First-principles data

crystal  space group  method  remark  result
Hf<sub>2</sub>CoBi  P4/nmm, no. 129  r2SCAN  -  density 11.92 g/cm³; energy above competing phases 132 meV/atom; cohesive energy 5.14 eV/atom; states at Fermi level 0.60 per eV per atom
ZnAl<sub>2</sub>GeN<sub>4</sub>  I-42m, no. 121  r2SCAN  -  density 4.74 g/cm³; energy above competing phases 9 meV/atom; cohesive energy 4.94 eV/atom
HfZrCo<sub>4</sub>Si<sub>2</sub>  P-6m2, no. 187  r2SCAN  -  density 8.52 g/cm³; energy above competing phases 145 meV/atom; cohesive energy 5.53 eV/atom; states at Fermi level 0.60 per eV per atom
BaAu<sub>8</sub>Zn<sub>4</sub>  I4/mmm, no. 139  r2SCAN  elastically unstable  density 13.8 g/cm³